AlBi2Ga (space group R3m, rhombohedral) was studied in r2SCAN+rVV10, where its partial DOS of Ga 4s states at E_F per eV and Ga atom equals 0.00, its partial DOS of Ga 4p states at E_F per eV and Ga atom equals 0.003, its partial DOS of Al 3p states at E_F per eV and Al atom equals 0.002, its partial DOS of Bi 6s states at E_F per eV and Bi atom equals 0.00 and its partial DOS of Bi 6p states at E_F per eV and Bi atom equals 0.011.
Within r2SCAN+U, Ca2Ti3O8 (space group C2/m) is found to have a shear modulus of elasticity of 60 GPa and a Young modulus of 158 GPa.
A substitutional B impurity at the Si site (BSi) in glassy Hf16.67Si16.67O66.67 (mean of the sampled sites, E_F = E_v, relative to elemental Si and α-rhombohedral B) was studied in DFT-r2SCAN (remark: the same calculation in HSE06 failed its lab check; a learned potential made the glass), where its defect formation energy E_f in the 0 charge state equals 3.87 eV and its defect formation energy E_f in the -1 charge state equals 4.46 eV.
Se vacancy in Y2MgSe4 (space group Fd-3m) was studied in r2SCAN+rVV10 with HSE06 band edges (remark: further charges may be stable), where its (2+/+) double donor level above the valence band equals 1.78 eV, its (2+/+) double donor level below the conduction band equals 0.39 eV, its (+/0) donor level above the valence band equals 2.07 eV and its (+/0) donor level below the conduction band equals 0.10 eV.
CaGeIn (space group C2/m, monoclinic) was studied in DFT-r2SCAN, where its absorptive part of the interband relative permittivity at 3 eV equals 21 and its absorptive part of the interband relative permittivity at 5 eV equals 5.5.
A random alloy of Fe0.5Co1.5MnAl (space group Fm-3m, cubic) was studied in DFT-r2SCAN, where its average volume per atom equals 11.9 A^3/atom.
Within r2SCAN with spin–orbit coupling, holes in HfTiO4 (space group P21212) is found to have a S at carrier concentration 1e+18 cm⁻³ and T = 900 K of 872 μV K⁻¹, a S at carrier concentration 1e+19 cm⁻³ and T = 900 K of 674 μV K⁻¹, a S at carrier concentration 1e+20 cm⁻³ and T = 900 K of 476 μV K⁻¹ and a S at carrier concentration 1e+21 cm⁻³ and T = 900 K of 282 μV K⁻¹.
Within DFT-r2SCAN, UHSe (space group P-6m2) is found to have a convex hull distance ΔE_hull of 0.0 meV per atom, a cohesive energy E_c of 4.69 eV per atom, a density of 9.68 g/cm3 and a spin-orbit-corrected formation energy per atom of -1.218 eV per atom.
A neutral Ag vacancy (14-fold site) in LaAg6Al2 (space group P4/mmm) (36-atom cell) was studied in OFR2, where its density of states within about 0.4 eV of the Fermi energy equals 0.452 states/eV per atom.
amorphous Ge49Sb15S36 was studied in r2SCAN+rVV10 (remark: a learned potential made the glass), where its density equals 4.381 g/cm3, its Young modulus equals 42.793 GPa, its average CN equals 3.127, its avg. bond length equals 2.465 Å and its ΔE_f equals -0.060 eV per atom.
Within DFT-r2SCAN, YSiBO5 (space group P31) (remark: signs depend on the cell's orientation) is found to have an optical-phonon contribution to the Pockels tensor element r22 of 0.24 pm/V, an optical-phonon contribution to the Pockels tensor element r11 of -0.06 pm/V, an optical-phonon contribution to the Pockels tensor element r51 of 0.19 pm/V, an optical-phonon contribution to the Pockels tensor element r41 of -0.20 pm/V, an optical-phonon contribution to the Pockels tensor element r33 of 0.15 pm/V and an optical-phonon contribution to the Pockels tensor element r13 of -0.25 pm/V.
InN2Y (space group Pna2_1, orthorhombic) was studied in HSE06, with r2SCAN's spin-orbit correction, where its calculated band gap energy E_g of the photodiode material equals 2.59 eV.
Within r2SCAN+rVV10, BiPu3Rb3Se8 (space group C2/m, monoclinic) is found to have a number of 5f electrons per plutonium atom in filled states of 5.2, a band center ε_5f − E_F of occupied Pu states of -1.21 eV, a number of 4p electrons per selenium atom in filled states of 4.6 and a band center ε_4p − E_F of occupied Se states of -2.42 eV.
DyAu2Si2 (space group I4/mmm) was studied in DFT-r2SCAN, where its ΔE_f equals -0.60 eV per atom.
C10H8P3O6V (space group C2, monoclinic) was studied in rVV10 (remark: without LO-TO splitting), where its top zone-centre optical mode equals 3119 cm-1.
Within DFT-r2SCAN, Rb2CeAc2O6 (space group C2/m) is found to have a number of 4p electrons per rubidium atom in filled states of 5.9, a centre of gravity of the occupied Rb 4p states with respect to the top of the valence band of -10.04 eV, a number of 5d electrons per cerium atom in filled states of 1.5, a centre of gravity of the occupied Ce 5d states with respect to the top of the valence band of -1.77 eV, a number of 4f electrons per cerium atom in filled states of 0.9 and a centre of gravity of the occupied Ce 4f states with respect to the top of the valence band of -0.61 eV.
Au3Ge4La2Ti (space group P-4m2, tetragonal) was studied in DFT-r2SCAN, where its DOS at the Fermi level (SOC included) equals 0.42 per eV per atom.
IrNb2V3 (space group P6_3/mmc, hexagonal) was studied in DFT-r2SCAN, where its DOS at the Fermi level (SOC included) equals 0.89 per eV per atom and its binding energy per atom relative to free atoms (SOC included) equals 5.88 eV per atom.
AsCeMnO (space group P4/nmm, tetragonal) (temperature: 600 K) was studied in DFT-r2SCAN, where its median MFP of heat-carrying phonons equals 15 nm, its median velocity of the phonons responsible for heat conduction equals 2.3 km/s and its median heat-carrier lifetime equals 6.8 ps.
In2STe2 (space group Imm2, orthorhombic) was studied in r2SCAN and r2SCAN+rVV10, where its max. EO coefficient r_ij equals 12.4 pm/V, its maximum electro-optic figure of merit n³r equals 257 pm/V and its largest electro-optic n³r normalised to the permittivity along the field equals 17.7 pm/V.
Lu2TeS (space group R3m) was studied in optB88-vdW (remark: without LO-TO splitting), where its top zone-centre optical mode equals 294 cm-1.
CsRbSe4Y2 (space group P-6m2, hexagonal) was studied in r2SCAN+rVV10, where its in-plane electron effective mass m*_ab equals 0.49 m0 and its conduction-band effective mass along c equals 0.64 m0.
defect chalcopyrite HgGa2Se4 (space group I-4) was studied in r2SCAN+rVV10 shifted to the HSE06 gap, where its real part of the refractive index at 589 nm with the electric field perpendicular to c equals 3.10 and its real part of the refractive index for E ∥ c at 589 nm equals 3.07.
Within DFT-r2SCAN, Cu2P2Zr (space group Cmcm, orthorhombic) is found to have a ρλ product along the least favorable axis of 43.0 ×10⁻¹⁶ Ω m².
Within r2SCAN+U, Fe2O8P2Sr (space group P2_1/c, monoclinic) is found to have a ratio of bulk to shear moduli (K/G) of 1.84, a longitudinal speed of sound of 5.94 km/s, a transverse elastic wave velocity v_t of 3.34 km/s, a Debye-averaged speed of sound of 3.71 km/s, a Θ_D of 478 K and a κ_ph,min of 1.3 W/m·K.
Within r2SCAN+rVV10, AlCdSbTe (space group R3m, rhombohedral) (temperature: 300 K) is found to have a κ_L along a of 9.1 W/m·K, a lattice thermal conductivity along the b axis of 9.1 W/m·K and a lattice thermal conductivity κ_l in the c direction of 6.6 W/m·K.
Holes in Bi2BrO4Y (space group P4/mmm, tetragonal) was studied in r2SCAN with spin–orbit coupling, where its peak τ-scaled power factor σS²/τ at 300 K under the constraint abs(S) ≥ 100 μV K⁻¹ equals 12 ×10¹⁰ W/(m K² s).
NbPt6V (space group P4/mmm, tetragonal) was studied in DFT-r2SCAN, where its CIE 1976 lightness equals 82, its a* equals 1, its yellowness (b*) equals -3 and its chroma (C*_ab) equals 3.
Within DFT-r2SCAN, BeF4H5LiN2 (space group Pna2_1, orthorhombic) (remark: signs depend on the cell's orientation) is found to have an electronic EO coefficient r13^el of 0.13 pm/V, an electronic EO coefficient r51^el of 0.12 pm/V, an electronic EO coefficient r33^el of 0.37 pm/V, an electronic EO coefficient r23^el of 0.32 pm/V and an electronic EO coefficient r42^el of 0.32 pm/V.
Within DFT-r2SCAN, Li2TiV2O6 (space group P-1) is found to have an AFM–PM transition temperature T_N of 113 K, a mean-field ordering temperature of 329 K, a Curie–Weiss temperature of -98 K, a spin-wave bandwidth of 122 meV and a largest spin-wave velocity of 28 km/s.
Within DD-RSH-CAM, H in an interstitial position (H_i) in Cu2MoO4 (space group Fddd, orthorhombic) is found to have a (+/0) donor level above the valence band of 1.31 eV, a (+/0) donor level below the conduction band of 2.23 eV, a (0/−) acceptor level above the valence band of 2.66 eV and a (0/−) acceptor level below the conduction band of 0.89 eV.
Within DFT (LDA), AlAsGa2P2 (space group Cm, monoclinic) is found to have an average volume per atom of 20.8 A^3/atom.